## AgSb(SO4)2 (space group R-3)
r2SCAN meta-GGA results
CBM effective mass: 0.69 m_e

## Cu2Ga3 (space group P-3m1), +2.25% uniaxial strain along [0001], other dimensions held
r2SCAN meta-GGA results
lowest zone-center optical phonon frequency (negative if imaginary): 82.35 1/cm

## Sr3ScPt4 (space group P4/mmm)
DFT (PBEsol) results
enthalpy of formation: -0.77 eV per atom

## MoIr2Zn (space group P4/mmm)
vdW-DF-cx results
lowest zone-center optical phonon frequency (negative if imaginary): 115.8 1/cm